## AlAuHf (P-6m2, hexagonal)
PBEsol results
volume of the unit cell: 53.38 Å³
number of atoms in the cell: 3

## TeOF2 (P1)
PET-OMat-S+D3(BJ) (machine-learned potential) results
unit cell volume (Z = 1): 65.41 Å³

## Ag3Au5Al6 (Amm2)
r2SCAN results
cell volume: 460.4 Å³
number of atoms in the cell: 28
volume per atom: 16.44 Å³

## eta2-AlCu
LDA results
cell volume V (20 atoms): 265.1 Å³
volume per atom: 13.25 Å³